Calculations on Y₂ScAu₃O₆ (C2/m) with r2SCAN yield an Au-site bond length averaged over the 2 nearest neighbours of 2.026 angstrom.